[HSE06] cubic RbCdF3 (Pm-3m): calculated bandgap energy = 5.23 eV
[PBEsol] La4Pb3 (R-3): lowest ω_opt(Γ) (< 0 if imaginary) = 34.61 cm^-1
[HSE06 with spin–orbit coupling] BaAuSe3 (P2_1/m), mobile holes (h⁺): peak τ-scaled power factor σS²/τ at room temperature = 0.11 ×10¹⁰ W/(m K² s)
[r2SCAN+rVV10] Cs4CaSn3Se9 (R3): first-neighbor distance r(Sn–Se) = 2.49 Å, first-neighbor distance r(Ca–Se) = 2.97 Å, first-neighbor distance r(Cs–Se) = 3.66 Å
[r2SCAN+rVV10] LaMnInTe3 (Cmcm): avg. Bader charge (La) = 1.71 e, avg. Bader charge (Mn) = 0.86 e, avg. Bader charge (In) = 0.58 e, avg. Bader charge (Te) = -1.05 e
[r2SCAN] AgCu (P2_1/m), +0.75% uniaxial strain along [001]: distance from copper to the furthest atom in its first coordination sphere = 3.072 Å, mean transverse normal strain = -0.254 %
[r2SCAN] La3MnWO6S3 (P63/m): valence-band hole effective mass within the ab plane = 24 m_e, hole eff. mass (c direction) = 8.3 m_e
[r2SCAN+rVV10 with HSE06 band edges] Fm-3m RbF(100) on I4mm BaSrTi2O6(110) [perovskite (100)]: hole barrier from the film into the substrate = -2.63 eV, electron barrier from the substrate into the film = 1.80 eV
[PET-MAD-S 1.6 (machine-learned potential)] ordered Cd0.75Hg0.25Te (R3m), at 1 GPa: lowest ω_opt(Γ) (< 0 if imaginary) = 14.76 cm^-1
[r2SCAN] MnCuAu (I4mm): PDOS(EF) of manganese 3d orbitals per eV per atom of Mn = 0.20, PDOS(EF) of copper 3d orbitals per eV per atom of Cu = 0.055, PDOS(EF) of gold 5d orbitals per eV per atom of Au = 0.051
[SOGGA] ordered Cd0.4Zn0.6Te (I-4m2), +1.2% shear strain between [100] and [001]: strain energy per atom = 0.340 meV atom⁻¹, τ = 0.302 GPa
[r2SCAN+U] La2W2O9 (P2_1/c): calculated density = 7.57 g cm⁻³, energy above the convex hull of competing phases = -31 meV atom⁻¹
[HSE06 with spin–orbit coupling] half-Heusler LiInSn, mobile holes (h⁺): thermoelectric power at room temperature and a carrier density of 1e+18 cm⁻³ = -39 μV K⁻¹, thermoelectric power at room temperature and a carrier density of 1e+19 cm⁻³ = -35 μV K⁻¹, thermoelectric power at room temperature and a carrier density of 1e+20 cm⁻³ = 34 μV K⁻¹, thermoelectric power at room temperature and a carrier density of 1e+21 cm⁻³ = 18 μV K⁻¹
[r2SCAN with spin–orbit coupling] BiMgO3 (R3), free carriers (electrons) (remark: The undoped crystal's own electrons and holes change the coefficient by 10 μV/K or more up to 10¹⁸ per cm³ at 900 K, and the second set's often at heavier doping and lower temperature too. Those values hang on the gap, and on giving electrons and holes the same relaxation time. r2SCAN usually makes a gap too narrow. HSE06 gives these bands a gap of 1.97 eV): peak τ-scaled power factor σS²/τ at room temperature = 4.9 ×10¹⁰ W/(m K² s), peak τ-scaled power factor σS²/τ at 600 K = 13 ×10¹⁰ W/(m K² s), peak τ-scaled power factor σS²/τ at 900 K = 20 ×10¹⁰ W/(m K² s)
[r2SCAN+U] CuMnVO4 (P-1): largest atomic magnetic moment = 4.15 Bohr magnetons, volume magnetization μ0M = 0.00 T, E(lowest non-FM order) − E(FM) = -65.2 meV per magnetic atom
[r2SCAN] Sc2HfZn5 (I4/mmm): λ_dip (reflectance) = 470 nm, reflectance at the dip = 50 %
[r2SCAN+rVV10] C9H13NO4 (Cc): energy above the convex hull = 138 meV atom⁻¹, atomisation energy per atom = 4.71 eV atom⁻¹, calculated density = 1.46 g cm⁻³
[r2SCAN+rVV10] Cs2PbC14Bi6 (P1) (remark: with spin-orbit coupling): energy above the convex hull of competing phases = 74 meV atom⁻¹
[r2SCAN] Ba2LuRuO6 (P4/mmm): formation enthalpy = -2.64 eV atom⁻¹
[r2SCAN] PbB5O7F3 (Cmc2_1): C11 = 187 GPa, C12 = 5.5 GPa, C13 = 23.0 GPa, C22 = 69.6 GPa, C23 = 9.2 GPa, C33 = 52.8 GPa
[r2SCAN] Li6PO5I (F-43m): V/N = 11.4 Å3/atom
[r2SCAN] MgB4O7 (Cmcm): energy above the convex hull = 21 meV atom⁻¹, atomisation energy per atom = 6.54 eV atom⁻¹, calculated density = 3.29 g cm⁻³
[r2SCAN] Ca2Pd6As3 (P-62m): mean Bader basin volume V_Bader of Ca = 13.4 Å3, mean Bader basin volume V_Bader of Pd = 19.5 Å3, mean Bader basin volume V_Bader of As = 19.9 Å3
[r2SCAN+rVV10] In2O3-SnO2 glass (molar ratio 48.1:51.9) (remark: a learned potential made the glass): mass density (ρ) = 6.733 g cm⁻³, elastic modulus (E) = 110.825 GPa, mean cationic coordination number ⟨CN⟩ = 5.689, mean bond length = 2.120 Å, energy of formation ΔEf = -1.772 eV atom⁻¹
[r2SCAN+rVV10 shifted to the HSE06 gap] Rb2MgHf2Se6 (C2/m): refractive index along c* at a wavelength of 589 nm = 2.45, real part of the refractive index for E ∥ a at 589 nm = 2.82, n (E ∥ b, λ = 589 nm) = 2.84
[r2SCAN+rVV10] K2Cu5Te5 (Cmcm): C44 = 9.6 GPa, C55 = 9.8 GPa, C66 = 14.8 GPa
[r2SCAN] ScTi4Pt5 (P4/mmm): ratio of absorption cross-section to particle volume for a small sphere suspended in water at wavelengths of 400 to 700 nm = 16 μm²/μm³, ratio of absorption cross-section to particle volume for a small sphere suspended in water at wavelengths of 700 to 1350 nm = 4.8 μm²/μm³
[r2SCAN with HSE06's shift] As27S73 glass (at.%) (remark: a learned potential made the glass): n at 1550 nm = 2.345
[r2SCAN with spin–orbit coupling] Rb3Y2BiSe6 (C2/m): spin-splitting energy ΔE (VB) = 0.00 meV, spin-splitting parameter α of the valence band = 0.00 eV Å, spin-orbit-induced spin splitting in the conduction band = 0.00 meV, spin-splitting parameter α of the conduction band = 0.00 eV Å
[r2SCAN+U] BiMnVO5 (P-1): effective mass of conduction electrons along a direction inclined 25° to the reciprocal lattice vector a* = 3.0 m_e, electron mass 39° off the c-axis = 4.1 m_e, effective electron mass at 42° to the b* axis = 7.7 m_e
[r2SCAN] Mg3Pd4Pt3P2 (Cmmm): phosphorus electric field gradient (Vzz) = -4.30 ×10²¹ V/m², quadrupole asymmetry parameter for phosphorus = 0.36
[r2SCAN] CaLaRh2Ga4 (Amm2): shear modulus = 27.5 GPa, elastic modulus (E) = 73.5 GPa, ν = 0.34, calculated density = 7.05 g cm⁻³, bulk modulus = 68.6 GPa, universal anisotropy factor AU = 2.4